With r2SCAN+U shifted to the HSE06 gap, we obtain for VWF$_6$ (space group R$\bar{3}$) a refractive index at long wavelengths of 2.05, an electronic permittivity of 4.20, a refractive index at 589 nm of 0.61, a birefringence at long wavelengths of 0.104, a birefringence at 589 nm of 0.448 and an onset of direct absorption at 1 per μm of 1.37 eV.